First-principles data

1. AsSbSeTe2 (C2), at 3 GPa: HSE06 calculated energy band gap 0.00 eV
2. trigonal Ga$_4$N$_3$As (P3m1), uniaxial strain ε = +1.5% along [1-100]: HSE06 calculated energy band gap 0.00 eV
3. hexagonal BiPt$_3$O$_8$ (P6$_3$mc): HSE06 calculated energy band gap 0.00 eV
4. CuMnS2 (P-4m2): HSE06 calculated energy band gap 0.00 eV
5. BaSnSe₂F (P4/nmm): r2SCAN+rVV10 calculated energy band gap 0.00 eV
6. tetragonal Cu$_2$MnF$_8$ (I-42m): HSE06 calculated energy band gap 0.00 eV
7. tetragonal CuAu$_5$Si (P4/mmm): HSE06 calculated energy band gap 0.00 eV
8. rhombohedral SrMg$_2$Ag$_2$Sn$_2$ (R-3m): HSE06 calculated energy band gap 0.00 eV
9. monoclinic YAg$_2$SbS$_4$ (P2/m): HSE06 calculated energy band gap 0.82 eV
10. tetragonal RhPdAs (P4/nmm): MS-B86bl calculated energy band gap 0.00 eV
11. monoclinic SrGaTcO$_5$ (C2/c): HSE06 calculated energy band gap 1.26 eV
12. monoclinic KTlBeBr$_4$ (P2$_1$/m): r2SCAN+rVV10 calculated energy band gap 4.67 eV